orthorhombic La2NiRu2 (Immm, orthorhombic)
functional: r2SCAN
B0: 104 GPa

CuCo2O4 (I41/amd)
functional: r²SCAN+U
B0: 210 GPa

cubic Mg4Ir7P6 (Im-3m, cubic)
functional: r2SCAN
B0: 196 GPa

Zr7Bi2 (P-62m)
functional: r2SCAN
B0: 95 GPa